Calculated properties

compound, symmetry, system, theory, remark, result
V5MoFe4, P4/mmm, -, DFT-r2SCAN, -, net magnetic moment 0.3 μB per atom
SnO2, P42/mnm, "interstitial H (H_i) diffusion, rutile, q=+1", DFT-r2SCAN, -, migration barrier (along [0 0 1]) 0.76 eV; upper bound on the migration barrier (in all three dimensions) 1.40 eV
Sn3As2S6, P-3, -, r2SCAN+rVV10, -, electron density of states mass 3.1 m_e; effective density of conduction states at 300 K 1.4e+20 per cm³; distance to the next conduction band 0.00 eV; hole mass 0.26 m_e; hole density of states mass 0.25 m_e; effective density of valence states at 300 K 3.2e+18 per cm³
Ti2PN, R-3m, -, r2SCAN+rVV10, -, density 4.78 g/cm³; energy above competing phases 180 meV/atom; cohesive energy 6.04 eV/atom; states at Fermi level 0.37 per eV per atom
C7H4Ag2O6S, P-1, -, r2SCAN+rVV10, -, field gradient Vzz (S) -1.64 ×10²¹ V/m²; field gradient's asymmetry (S) 0.50; quadrupole coupling size (S) 2.75 MHz; highest NQR line (S) 1.43 MHz
CoNi3Cu2Sn2, Fmmm, at 1.5 gigapascals, SevenNet-0 (machine-learned potential), without LO-TO splitting, highest zone-center phonon frequency 252 cm⁻¹
Chevrel-phase NaMo6Se8, -, -, DFT-r2SCAN, -, absorption of a small sphere in water (400 to 700 nm) 7.0 μm²/μm³; absorption of a small sphere in water (700 to 1350 nm) 3.4 μm²/μm³
C14H15NO2, P21, -, r2SCAN+rVV10, -, volume 8 Å³ per atom
Rb2VTeSe2, C2/m, -, r2SCAN+rVV10, -, distance to the next valence band of its spin 0.01 eV
MoO3(100) [Pnma] grown on Be2C(111) [Fm-3m], -, -, r2SCAN+rVV10, -, work of separation 1.09 J/m²; shortest distance across 1.62 Å; interface dipole 2.51 eV
FrLuTe2, P63/mmc, -, r2SCAN+D3(BJ), -, mean electron effective mass 0.43 electron masses
Na2LiBi, P63/mmc, -, r2SCAN+rVV10, -, electron density of states mass 0.082 m_e; effective density of conduction states at 300 K 5.9e+17 per cm³; distance to the next conduction band 1.92 eV; hole mass 0.84 m_e; hole density of states mass 2.3 m_e; effective density of valence states at 300 K 8.8e+19 per cm³
BiCu2Se3, C2/m, -, r2SCAN+rVV10, -, formation energy -0.2 eV per atom
Sn5Te6, R-3m, -, vdW-DF-cx, -, formation energy -0.3 eV per atom
CaMnRuSi2, I-4m2, up-up-down spin configuration, HISS, -, density of states within about 0.4 eV of the Fermi level 0.311 states/eV per atom; spin polarisation near the Fermi level 0.10 %; largest spin moment on one atom 3.803 μB
AuPd2Zn, I4/mmm, -, DFT-r2SCAN, -, volume 15 Å³ per atom
Mg3MnTe4, P-4m2, at a temperature of 300 K, r2SCAN+rVV10, -, frequency below which heat is carried in 100 nm grains (50%) 47 cm-1; frequency below which heat is carried in 100 nm grains (90%) 84 cm-1
Mg2NiIr3Ge4, P-4m2, -, DFT-r2SCAN, -, unscreened plasma energy of free electrons 3.84 eV; least unscreened plasma energy over polarisations 2.88 eV; lowest plasmon 18.40 eV; plasmonic quality −ε1/ε2 at 633 nm 0.14; sunlight absorbed by an opaque piece 39 %; daylight through a 10 nm film 24 %
ordered Hg0.2Cd0.8Se, R3m, p-type conduction, r2SCAN+SOC, "The undoped crystal's own electrons and holes change the coefficient by 10 μV/K or more up to 10¹⁸ per cm³ at 600 K and up to 10¹⁹ at 900 K, and the second set's often at heavier doping and lower temperature too. Those values, of which some even have their sign reversed, hang on the gap, and on giving electrons and holes the same relaxation time. r2SCAN usually makes a gap too narrow. HSE06 gives these bands a gap of 0.86 eV", "highest power factor over relaxation time (with a coefficient of at least 100 microvolt per K, 300 K) 2.8 ×10¹⁰ W/(m K² s); highest power factor over relaxation time (with a coefficient of at least 100 microvolt per K, 600 K) 10 ×10¹⁰ W/(m K² s)"
BaMg4Si3, P4/mmm, -, r2SCAN+SOC, "The undoped crystal's own electrons and holes change the coefficient by 10 μV/K or more up to 10²¹ per cm³ at 300 K, up to 10²¹ at 600 K and up to 10²¹ at 900 K, and the second set's often at heavier doping and lower temperature too. Those values hang on the overlap, and on giving electrons and holes the same relaxation time. r2SCAN can close a real gap. HSE06 gives these bands no gap", "undoped Seebeck coefficient (a, 300 K) 18 μV/K; undoped Seebeck coefficient (a, 600 K) 34 μV/K; undoped Seebeck coefficient (a, 900 K) 35 μV/K; undoped Seebeck coefficient (c, 300 K) 51 μV/K; undoped Seebeck coefficient (c, 900 K) 75 μV/K"
ordered Mo0.5W2.5Ir2Ni, Cm, -2.4% (001) biaxial strain, DFT-PBEsol, -, "density of states within about 0.4 eV of the Fermi level 0.711 states/eV per atom; energy relative to the unstrained cell 24.94 meV/atom; mean in-plane stress, positive in tension -12.69 GPa"
Ba2ZnAs2, Cmc21, -, r2SCAN+SOC, -, valence spin splitting 0.00 meV; valence spin splitting coefficient α 0.07 eV Å; conduction spin splitting 20 meV
CsAg3Se2, C2/m, holes, HSE06+SOC, -, Seebeck coefficient at 900 K (doping 1e+18 per cm³) 558 μV/K; Seebeck coefficient at 900 K (doping 1e+19 per cm³) 474 μV/K; Seebeck coefficient at 900 K (doping 1e+20 per cm³) 280 μV/K
AgInGeO4, I-4, -, DFT-r2SCAN, -, hole mass (in the ab plane) 3.8 m_e; hole mass (along c) 10 m_e
2H-AuAlO2, P63/mmc, -, DFT-r2SCAN, -, energy above hull 15 meV/atom; cohesive energy 5.26 eV/atom; density 9.55 g/cm³; formation energy with spin-orbit coupling -2.082 eV/atom
TiMoIr6, P4/mmm, -, DFT-r2SCAN, -, elastic constant (C11) 677 GPa; elastic constant (C12) 122 GPa; elastic constant (C13) 226 GPa; elastic constant (C33) 580 GPa; elastic constant (C44) 277 GPa; elastic constant (C66) 169 GPa
Co2V2O7, P21/c, -, r2SCAN+U, -, gap slope with pressure -18.1 meV/GPa; calculated gap slope with log volume 1.95 eV; calculated least direct gap slope with log volume 1.95 eV; log moment slope with log volume 0.08; hydrostatic bulk modulus 108 GPa
Al0.3125Ga0.6875As0.9375P0.0625/AlAs on AlAs(001), -, -, HSE06+SOC, -, electron barrier from the first layer into the second -0.141 eV; hole barrier from the first layer into the second 0.395 eV; calculated first layer's gap 1.739 eV; calculated second layer's gap 1.992 eV
CsRb2Ge2Cl7, C2/m, -, r2SCAN+rVV10, -, "electrons per atom (filled shells, Cs 5p) 6.0; band centre from the valence band top (filled shells, Cs 5p) -8.30 eV; electrons per atom (filled shells, Rb 4p) 6.0; band centre from the valence band top (filled shells, Rb 4p) -11.05 eV; electrons per atom (filled shells, Ge 4s) 1.9; band centre from the valence band top (filled shells, Ge 4s) -6.62 eV"
Zr5In4Al, P4/mmm, -, DFT-r2SCAN, -, mean interband ε2 from 800 to 2500 nm 22
Sn3Si5C6Ge2, P3m1, -, rev-vdW-DF2, -, formation energy 0.3 eV per atom
In2BiAs, I-42d, -, DFT-r2SCAN, -, bulk modulus 45 GPa